At the r2SCAN level, Ni$_6$Zn$_5$In intermetallic (Immm) shows a zz component of the In electric-field-gradient tensor in its principal axis system of -4.65 ×10²¹ V/m², a quadrupole asymmetry parameter for indium of 0.37, a magnitude of e²qQ/h at the In site of 86.8 MHz and a frequency of the uppermost In NQR line of 14.3 MHz.